Calculated properties

According to DFT-r2SCAN, Li2Pd5Te (I4/mmm) has a cell volume V of 241.1 Å³ and a number of formula units Z of 2.
According to DFT-r2SCAN, trigonal MgZn2SeTe2 (P3m1, trigonal) has a cell volume V (6 atoms) of 168.2 Å³.
According to PET-OMAD-S (machine-learned potential), rhombohedral Ag6AsPS6 (R3, rhombohedral) has a cell volume V (hexagonal axes, Z = 3) of 848.2 Å³ and a volume per atom of 20.20 Å³.
At the DFT-r2SCAN level, tetragonal CaMg2Pt2 (I4/mmm, tetragonal) shows a cell volume V of 204.7 Å³ and a number of atoms in the cell of 10.
At the vdW-DF3-opt2 level, orthorhombic TiSe5 (Cmcm, orthorhombic) shows a cell volume V of 575.8 Å³ and a number of atoms in the cell of 24.
According to DFT-r2SCAN, monoclinic Ge3SSe2 (C2/c, monoclinic) has a cell volume V (24 atoms) of 512.7 Å³ and a volume per atom of 21.36 Å³.
At the DFT-r2SCAN level, rhombohedral InTaS2 (R-3m, rhombohedral) shows a cell volume V (hexagonal axes, Z = 3) of 258.8 Å³ and a volume per atom of 21.57 Å³.
At the r2SCAN+rVV10 level, monoclinic YIn7Se20 (Cm, monoclinic) shows a cell volume V (56 atoms) of 1565 Å³ and a volume per atom of 27.94 Å³.
At the PBEsol+D3(BJ) level, cubic CuPbSb (P2_13, cubic) shows a cell volume V of 262.3 Å³ and a number of atoms in the cell of 12.
According to DFT-r2SCAN, tetragonal ScTaNbO6 (P4_2nm, tetragonal) has a cell volume V (18 atoms) of 214.0 Å³.
According to DFT-PBEsol, tetragonal Zr2N2O (I4/mmm, tetragonal) has a cell volume V (Z = 2) of 175.3 Å³.
According to rVV10, B2 LaMg (Pm-3m) has a cell volume V (Z = 1) of 62.24 Å³.
At the DFT-r2SCAN level, hexagonal Ti4AlSiN2 (P-6m2, hexagonal) shows a cell volume V (8 atoms) of 101.2 Å³ and a volume per atom of 12.65 Å³.
At the BEEF-vdW level, Rb4Ge(P2Se6)2 (Pca21) shows a cell volume V (84 atoms) of 2841 Å³ and a volume per atom of 33.82 Å³.
According to PBE+U, orthorhombic KNa2MnO3 (Pnma, orthorhombic) has a cell volume V of 432.6 Å³ and a number of formula units Z of 4.
At the DFT-r2SCAN level, trigonal CsAu3S2 (P-3m1, trigonal) shows a cell volume V (Z = 1) of 180.2 Å³ and a volume per atom of 30.04 Å³.